Computed values

Q: What does r2SCAN+rVV10 with independent particles and HSE06's gap, where absorption reaches 1 per μm give for orthorhombic NdAsSe (Imm2, #44) (gap: HSE06, wavelength: 589, thickness: 500)?
A: The photon energy at which the absorption coefficient reaches 1 μm⁻¹ is 0.43 eV.

Q: What does r2SCAN+U with independent particles and r2SCAN+U's gap, where absorption reaches 1 per μm give for monoclinic V₂ScO₆ (Cm, #8) (remark: by direct transitions alone, 0.05 eV above the indirect gap)?
A: The photon energy at which the absorption coefficient reaches 1 μm⁻¹ is 0.70 eV.